DFT results

Formula, Symmetry, Method, Magnetic anisotropy constant [MJ/m³], Magnetic anisotropy energy [meV per magnetic atom], Magnetic anisotropy field [T], Magnetic hardness parameter, Bound on the energy product [kJ/m³], Spin magnetisation [T]
Mn2FeGaO6, P1, r2SCAN + spin-orbit coupling, 1.05, 0.22, 7.6, 3.33, 24, 0.34